Calculations on Ni2PdSi (Cmcm) with r2SCAN meta-GGA yield an imaginary dielectric function ε_2 (interband only) at 3 eV of 9.8 and an imaginary dielectric function ε_2 (interband only) at 5 eV of 6.8.

Calculations on Hf3Mn2In3 (P-62m) with r2SCAN meta-GGA yield an imaginary dielectric function ε_2 (interband only) at 3 eV of 14 and an imaginary dielectric function ε_2 (interband only) at 5 eV of 9.0.

With r2SCAN meta-GGA, we obtain for WPd12Zn3 (P4/mmm) an imaginary dielectric function ε_2 (interband only) at 3 eV of 16 and an imaginary dielectric function ε_2 (interband only) at 5 eV of 5.7.

With r2SCAN meta-GGA, we obtain for Cu2Au4Zn3 (C2/m) an imaginary dielectric function ε_2 (interband only) at 0.5 eV of 84, an imaginary dielectric function ε_2 (interband only) at 0.75 eV of 49, an imaginary dielectric function ε_2 (interband only) at 1 eV of 36, an imaginary dielectric function ε_2 (interband only) at 1.25 eV of 20, an imaginary dielectric function ε_2 (interband only) at 1.5 eV of 10 and an imaginary dielectric function ε_2 (interband only) at 2 eV of 6.0.

With r2SCAN meta-GGA, we obtain for Mg4In3Sn2 (P-1) an imaginary dielectric function ε_2 (interband only) at 0.5 eV of 190, an imaginary dielectric function ε_2 (interband only) at 0.75 eV of 101, an imaginary dielectric function ε_2 (interband only) at 1 eV of 61, an imaginary dielectric function ε_2 (interband only) at 1.25 eV of 39, an imaginary dielectric function ε_2 (interband only) at 1.5 eV of 31 and an imaginary dielectric function ε_2 (interband only) at 2 eV of 25.

Calculations on TaMo5 (Cmmm) with r2SCAN meta-GGA yield an imaginary dielectric function ε_2 (interband only) at 3 eV of 23 and an imaginary dielectric function ε_2 (interband only) at 5 eV of 20.

Calculations on Zr2Au (I4/mmm) with r2SCAN meta-GGA yield an imaginary dielectric function ε_2 (interband only) at 3 eV of 14 and an imaginary dielectric function ε_2 (interband only) at 5 eV of 7.9.

Calculations on LaY2Cu6 (P6/mmm) with r2SCAN meta-GGA yield an imaginary dielectric function ε_2 (interband only) at 3 eV of 9.5 and an imaginary dielectric function ε_2 (interband only) at 5 eV of 4.7.

Calculations on Sc2PSe (R-3m) with r2SCAN meta-GGA yield an imaginary dielectric function ε_2 (interband only) at 0.5 eV of 3.7, an imaginary dielectric function ε_2 (interband only) at 0.75 eV of 1.3, an imaginary dielectric function ε_2 (interband only) at 1 eV of 0.84, an imaginary dielectric function ε_2 (interband only) at 1.25 eV of 8.4, an imaginary dielectric function ε_2 (interband only) at 1.5 eV of 4.4 and an imaginary dielectric function ε_2 (interband only) at 2 eV of 5.2.

With r2SCAN meta-GGA, we obtain for ZrNiZn5 (P4/mmm) an imaginary dielectric function ε_2 (interband only) at 3 eV of 13 and an imaginary dielectric function ε_2 (interband only) at 5 eV of 6.9.

Calculations on NiIrCuGa (Pmmm) with r2SCAN meta-GGA yield an imaginary dielectric function ε_2 (interband only) at 3 eV of 11 and an imaginary dielectric function ε_2 (interband only) at 5 eV of 6.9.

Calculations on Nb4GeB (P4/mcc) with r2SCAN meta-GGA yield an imaginary dielectric function ε_2 (interband only) at 0.5 eV of 53, an imaginary dielectric function ε_2 (interband only) at 0.75 eV of 48, an imaginary dielectric function ε_2 (interband only) at 1 eV of 41, an imaginary dielectric function ε_2 (interband only) at 1.25 eV of 37, an imaginary dielectric function ε_2 (interband only) at 1.5 eV of 34 and an imaginary dielectric function ε_2 (interband only) at 2 eV of 29.

Calculations on Y6SbTe3S2 (C2/m) with r2SCAN+rVV10 yield an imaginary dielectric function ε_2 (interband only) at 0.5 eV of 32, an imaginary dielectric function ε_2 (interband only) at 0.75 eV of 20, an imaginary dielectric function ε_2 (interband only) at 1 eV of 13, an imaginary dielectric function ε_2 (interband only) at 1.25 eV of 9.7, an imaginary dielectric function ε_2 (interband only) at 1.5 eV of 16 and an imaginary dielectric function ε_2 (interband only) at 2 eV of 6.7.

With r2SCAN meta-GGA, we obtain for Nb5S2 (C2/c) an imaginary dielectric function ε_2 (interband only) at 3 eV of 20 and an imaginary dielectric function ε_2 (interband only) at 5 eV of 9.9.

Calculations on Mg2TiPd8 (C2/m) with r2SCAN meta-GGA yield an imaginary dielectric function ε_2 (interband only) at 3 eV of 13 and an imaginary dielectric function ε_2 (interband only) at 5 eV of 5.3.

With r2SCAN meta-GGA, we obtain for Sr5Nb5O17 (Pnnm) an imaginary dielectric function ε_2 (interband only) at 0.5 eV of 18, an imaginary dielectric function ε_2 (interband only) at 0.75 eV of 4.1, an imaginary dielectric function ε_2 (interband only) at 1 eV of 0.34, an imaginary dielectric function ε_2 (interband only) at 1.25 eV of 0.15, an imaginary dielectric function ε_2 (interband only) at 1.5 eV of 0.09 and an imaginary dielectric function ε_2 (interband only) at 2 eV of 0.04.

With r2SCAN+rVV10, we obtain for HgSnSe (P3m1) an imaginary dielectric function ε_2 (interband only) at 3 eV of 23 and an imaginary dielectric function ε_2 (interband only) at 5 eV of 5.2.

With r2SCAN meta-GGA, we obtain for ZrNbGa6 (P4/mmm) an imaginary dielectric function ε_2 (interband only) at 0.5 eV of 27, an imaginary dielectric function ε_2 (interband only) at 0.75 eV of 24, an imaginary dielectric function ε_2 (interband only) at 1 eV of 19, an imaginary dielectric function ε_2 (interband only) at 1.25 eV of 19, an imaginary dielectric function ε_2 (interband only) at 1.5 eV of 23 and an imaginary dielectric function ε_2 (interband only) at 2 eV of 22.

With r2SCAN meta-GGA, we obtain for Y2NiIn2Sn4 (Cmmm) an imaginary dielectric function ε_2 (interband only) at 3 eV of 17 and an imaginary dielectric function ε_2 (interband only) at 5 eV of 7.1.

Calculations on AgAu7In2Sn2 (I4/mmm) with r2SCAN meta-GGA yield an imaginary dielectric function ε_2 (interband only) at 0.5 eV of 140, an imaginary dielectric function ε_2 (interband only) at 0.75 eV of 74, an imaginary dielectric function ε_2 (interband only) at 1 eV of 65, an imaginary dielectric function ε_2 (interband only) at 1.25 eV of 43, an imaginary dielectric function ε_2 (interband only) at 1.5 eV of 30 and an imaginary dielectric function ε_2 (interband only) at 2 eV of 14.

With r2SCAN meta-GGA, we obtain for Sr4Cu2Zn3 (C2/m) an imaginary dielectric function ε_2 (interband only) at 3 eV of 4.5 and an imaginary dielectric function ε_2 (interband only) at 5 eV of 3.0.

Calculations on PdZr6Cl15 (Im-3m) with r2SCAN+rVV10 yield an imaginary dielectric function ε_2 (interband only) at 3 eV of 4.7 and an imaginary dielectric function ε_2 (interband only) at 5 eV of 6.5.

Calculations on Ba5GaBr5 (C2/m) with r2SCAN+rVV10 yield an imaginary dielectric function ε_2 (interband only) at 3 eV of 1.9 and an imaginary dielectric function ε_2 (interband only) at 5 eV of 1.8.

Calculations on Ag2GeSbTe4 (P2/m) with r2SCAN+rVV10 yield an imaginary dielectric function ε_2 (interband only) at 3 eV of 21 and an imaginary dielectric function ε_2 (interband only) at 5 eV of 2.2.

Calculations on La3RhAl (C2/m) with r2SCAN meta-GGA yield an imaginary dielectric function ε_2 (interband only) at 3 eV of 14 and an imaginary dielectric function ε_2 (interband only) at 5 eV of 7.3.

Calculations on TlCuZrTe2S (Cmcm) with r2SCAN+rVV10 yield an imaginary dielectric function ε_2 (interband only) at 3 eV of 12 and an imaginary dielectric function ε_2 (interband only) at 5 eV of 8.5.

Calculations on Mg5Au6Ga (Immm) with r2SCAN meta-GGA yield an imaginary dielectric function ε_2 (interband only) at 3 eV of 3.7 and an imaginary dielectric function ε_2 (interband only) at 5 eV of 2.9.

Calculations on Sc4CuC2Bi (P-6m2) with r2SCAN meta-GGA yield an imaginary dielectric function ε_2 (interband only) at 0.5 eV of 36, an imaginary dielectric function ε_2 (interband only) at 0.75 eV of 25, an imaginary dielectric function ε_2 (interband only) at 1 eV of 18, an imaginary dielectric function ε_2 (interband only) at 1.25 eV of 18, an imaginary dielectric function ε_2 (interband only) at 1.5 eV of 9.7 and an imaginary dielectric function ε_2 (interband only) at 2 eV of 15.

With r2SCAN meta-GGA, we obtain for ZrTa2N (P4/nmm) an imaginary dielectric function ε_2 (interband only) at 3 eV of 10 and an imaginary dielectric function ε_2 (interband only) at 5 eV of 9.2.

Calculations on Ni3Pd2In8 (Cmmm) with r2SCAN meta-GGA yield an imaginary dielectric function ε_2 (interband only) at 0.5 eV of 92, an imaginary dielectric function ε_2 (interband only) at 0.75 eV of 35, an imaginary dielectric function ε_2 (interband only) at 1 eV of 19, an imaginary dielectric function ε_2 (interband only) at 1.25 eV of 13, an imaginary dielectric function ε_2 (interband only) at 1.5 eV of 9.6 and an imaginary dielectric function ε_2 (interband only) at 2 eV of 12.

With r2SCAN meta-GGA, we obtain for Ti2RhIr (Cmmm) an imaginary dielectric function ε_2 (interband only) at 0.5 eV of 18, an imaginary dielectric function ε_2 (interband only) at 0.75 eV of 16, an imaginary dielectric function ε_2 (interband only) at 1 eV of 21, an imaginary dielectric function ε_2 (interband only) at 1.25 eV of 23, an imaginary dielectric function ε_2 (interband only) at 1.5 eV of 26 and an imaginary dielectric function ε_2 (interband only) at 2 eV of 25.

With r2SCAN meta-GGA, we obtain for ScRu2RhGa4 (R-3m) an imaginary dielectric function ε_2 (interband only) at 3 eV of 13 and an imaginary dielectric function ε_2 (interband only) at 5 eV of 11.